Simulation summary

[optB88-vdW] Li2Pt [P63/mmc]: unit cell volume = 82.43 Å³, number of atoms in the cell = 6
[r2SCAN meta-GGA] Nb5Pd4Pt [P4/mmm]: volume of the conventional unit cell = 161.0 Å³, number of atoms in the cell = 10
[GGA-PBEsol] CrGe2Se3 [Immm]: unit cell volume = 242.3 Å³, number of atoms in the cell = 12
[r2SCAN+rVV10] Y6GaSe4S [C2/m]: unit-cell volume (24 atoms) = 567.6 Å³
[r2SCAN-L] Pd4NiAu intermetallic [P4/mmm]: unit cell volume (6 atoms) = 90.28 Å³
[r2SCAN meta-GGA] Rb2Sr(TeO3)2 [P-3]: volume of the unit cell = 240.4 Å³, number of formula units Z = 1, volume per atom = 21.85 Å³
[PET-OMat-S (machine-learned potential)] RuNiAl2 intermetallic [P4/mmm]: volume of the unit cell (4 atoms) = 51.46 Å³, volume per atom = 12.86 Å³
[MS2] chalcopyrite CdSiAs2: volume of the unit cell = 375.0 Å³, number of formula units Z = 4